Calculated properties

compound; symmetry; case; theory; remark; result
AlGaCu₂S₄; I4̄2m; CB electrons; HSE06 with spin–orbit coupling; -; "900 K Seebeck coefficient when doped to 1e+18 carriers per cubic centimeter -477 uV/K; 900 K Seebeck coefficient when doped to 1e+19 carriers per cubic centimeter -285 uV/K; 900 K Seebeck coefficient when doped to 1e+20 carriers per cubic centimeter -142 uV/K"
Bi₁₄O₃₆Se₅; C2; CB electrons; r2SCAN with spin–orbit coupling; -; "900 K Seebeck coefficient when doped to 1e+18 carriers per cubic centimeter -612 uV/K; 900 K Seebeck coefficient when doped to 1e+19 carriers per cubic centimeter -414 uV/K; 900 K Seebeck coefficient when doped to 1e+20 carriers per cubic centimeter -218 uV/K; 900 K Seebeck coefficient when doped to 1e+21 carriers per cubic centimeter -56 uV/K"
Ba3P3N7; P2/c; holes; HSE06 with spin–orbit coupling; -; "900 K Seebeck coefficient when doped to 1e+18 carriers per cubic centimeter 747 uV/K; 900 K Seebeck coefficient when doped to 1e+19 carriers per cubic centimeter 548 uV/K; 900 K Seebeck coefficient when doped to 1e+20 carriers per cubic centimeter 350 uV/K; 900 K Seebeck coefficient when doped to 1e+21 carriers per cubic centimeter 152 uV/K"
PdCdF₆; R3̄; CB electrons; HSE06 with spin–orbit coupling; -; "900 K Seebeck coefficient when doped to 1e+18 carriers per cubic centimeter -840 uV/K; 900 K Seebeck coefficient when doped to 1e+19 carriers per cubic centimeter -642 uV/K; 900 K Seebeck coefficient when doped to 1e+20 carriers per cubic centimeter -443 uV/K; 900 K Seebeck coefficient when doped to 1e+21 carriers per cubic centimeter -245 uV/K"
TbPdAs; Pnma; holes; r2SCAN with spin–orbit coupling; The undoped crystal's own electrons and holes change the coefficient by 10 μV/K or more up to 10¹⁹ per cm³ at 300 K, up to 10²⁰ at 600 K and up to 10²⁰ at 900 K, and the second set's often at heavier doping and lower temperature too. Those values, of which some even have their sign reversed, hang on the overlap, and on giving electrons and holes the same relaxation time. r2SCAN can close a real gap. In the DFT code and without spin-orbit coupling, HSE06 gives these bands no gap; "900 K Seebeck coefficient when doped to 1e+18 carriers per cubic centimeter -21 uV/K; 900 K Seebeck coefficient when doped to 1e+19 carriers per cubic centimeter -14 uV/K; 900 K Seebeck coefficient when doped to 1e+20 carriers per cubic centimeter 40 uV/K; 900 K Seebeck coefficient when doped to 1e+21 carriers per cubic centimeter 56 uV/K"
SrSi₇P₁₀; P1; positive charge carriers (holes); r2SCAN with spin–orbit coupling; The undoped crystal's own electrons and holes change the coefficient by 10 μV/K or more up to 10¹⁹ per cm³ at 900 K, and the second set's often at heavier doping and lower temperature too. Those values hang on the gap, and on giving electrons and holes the same relaxation time. r2SCAN usually makes a gap too narrow. HSE06 gives these bands a gap of 1.36 eV; "900 K Seebeck coefficient when doped to 1e+18 carriers per cubic centimeter 176 uV/K; 900 K Seebeck coefficient when doped to 1e+19 carriers per cubic centimeter 495 uV/K; 900 K Seebeck coefficient when doped to 1e+20 carriers per cubic centimeter 306 uV/K; 900 K Seebeck coefficient when doped to 1e+21 carriers per cubic centimeter 110 uV/K"
NbO₅As; P4/n; positive charge carriers (holes); r2SCAN with spin–orbit coupling; -; "900 K Seebeck coefficient when doped to 1e+18 carriers per cubic centimeter 863 uV/K; 900 K Seebeck coefficient when doped to 1e+19 carriers per cubic centimeter 665 uV/K; 900 K Seebeck coefficient when doped to 1e+20 carriers per cubic centimeter 466 uV/K; 900 K Seebeck coefficient when doped to 1e+21 carriers per cubic centimeter 268 uV/K"
half-Heusler TaCoSn; F-43m; holes; r2SCAN with spin–orbit coupling; The undoped crystal's own electrons and holes change the coefficient by 10 μV/K or more up to 10¹⁸ per cm³ at 900 K, and the second set's often at heavier doping and lower temperature too. Those values hang on the gap, and on giving electrons and holes the same relaxation time. HSE06 gives these bands a gap of 1.44 eV; "900 K Seebeck coefficient when doped to 1e+18 carriers per cubic centimeter 544 uV/K; 900 K Seebeck coefficient when doped to 1e+19 carriers per cubic centimeter 675 uV/K; 900 K Seebeck coefficient when doped to 1e+20 carriers per cubic centimeter 483 uV/K; 900 K Seebeck coefficient when doped to 1e+21 carriers per cubic centimeter 288 uV/K"
Ta₂ZnN₄; Fd3̄m; positive charge carriers (holes); HSE06 with spin–orbit coupling; -; "900 K Seebeck coefficient when doped to 1e+18 carriers per cubic centimeter 687 uV/K; 900 K Seebeck coefficient when doped to 1e+19 carriers per cubic centimeter 514 uV/K; 900 K Seebeck coefficient when doped to 1e+20 carriers per cubic centimeter 326 uV/K; 900 K Seebeck coefficient when doped to 1e+21 carriers per cubic centimeter 172 uV/K"
kalsilite (AlKSiO₄); P6₃; CB electrons; r2SCAN with spin–orbit coupling; -; "900 K Seebeck coefficient when doped to 1e+18 carriers per cubic centimeter -548 uV/K; 900 K Seebeck coefficient when doped to 1e+19 carriers per cubic centimeter -351 uV/K; 900 K Seebeck coefficient when doped to 1e+20 carriers per cubic centimeter -167 uV/K"
Bi3Te2S; P-3m1; electrons; HSE06 with spin–orbit coupling; -; "900 K Seebeck coefficient when doped to 1e+20 carriers per cubic centimeter -28 uV/K; 900 K Seebeck coefficient when doped to 1e+21 carriers per cubic centimeter -67 uV/K"
Pb₈InRb₅; R3̄m; positive charge carriers (holes); HSE06 with spin–orbit coupling; -; "900 K Seebeck coefficient when doped to 1e+19 carriers per cubic centimeter 122 uV/K; 900 K Seebeck coefficient when doped to 1e+20 carriers per cubic centimeter 272 uV/K; 900 K Seebeck coefficient when doped to 1e+21 carriers per cubic centimeter 81 uV/K"